Calculated properties

When Y4CS3 (I4/mmm) is calculated with r²SCAN, the cell volume (Z = 2) is 322.9 Å³ and the volume per atom is 20.18 Å³.
We ran PET-OMat-S+D3(BJ) (machine-learned potential) on Li2CdGeSe2Te2 (Fmm2) and found that its cell volume is 854.6 Å³ and its number of atoms in the cell is 32.
When half-Heusler ZrNiSn (F-43m) is calculated with optB88-vdW, the cell volume (12 atoms) is 231.5 Å³.
We ran WC on TlNbO3 (R3m) and found that its cell volume (hexagonal axes, 15 atoms) is 202.8 Å³.
We ran LDA on WMoTe4 (P-6m2) and found that its cell volume is 142.9 Å³ and its number of formula units Z is 1.
We ran PBEsol on KSrAs (P4/nmm) and found that its cell volume (6 atoms) is 223.1 Å³.
When Fe6Ga2B (P-62m) is calculated with r²SCAN, the cell volume (Z = 1) is 104.1 Å³.
We ran LDA on Cs2CoAsI (Ima2) and found that its cell volume is 678.9 Å³, its number of formula units Z is 4 and its volume per atom is 33.95 Å³.
We ran r²SCAN on TaIrCu (Imm2) and found that its cell volume is 87.24 Å³ and its number of atoms in the cell is 6.
When Ba2ZrS2Te2 (I4/mmm) is calculated with mBEEF, the cell volume is 453.1 Å³ and the number of formula units Z is 2.
We ran rev-vdW-DF2 on TaWNb2C4 (Pmm2) and found that its cell volume is 90.50 Å³ and its number of formula units Z is 1.
We ran BEEF-vdW on MoSiC2 (P63mc) and found that its cell volume (8 atoms) is 93.96 Å³.